r2SCAN+rVV10 run on Cu₂HN (No. 160) finished: unit cell volume (hexagonal axes) = 113.3 Å³, number of atoms in the cell = 12, volume per atom = 9.440 Å³
DFT (r2SCAN) run on Ni₃Sb (No. 139) finished: unit cell volume = 100.5 Å³, number of atoms in the cell = 8
PET-OMAD-S (machine-learned potential) run on HfNi₂Si₂ (No. 139) finished: unit cell volume (10 atoms) = 132.6 Å³
r2SCAN-L run on CrMnCoSi (No. 216) (remark: doubtful) finished: volume of the conventional unit cell (Z = 4) = 181.9 Å³, volume per atom = 11.37 Å³
DFT (r2SCAN) run on Pt₄B (No. 129) finished: cell volume = 139.2 Å³, number of atoms in the cell = 10, volume per atom = 13.92 Å³
r2SCAN+rVV10 run on MgPb4S5 (R-3m) finished: cell volume V (hexagonal axes) = 733.7 Å³, number of atoms in the cell = 30
DFT (PBEsol) run on In3NPSb (P3m1) finished: volume of the conventional unit cell (Z = 1) = 149.3 Å³, volume per atom = 24.89 Å³
r2SCAN+rVV10 run on Cd₄SbPBr₂ (No. 7) finished: unit cell volume (16 atoms) = 502.9 Å³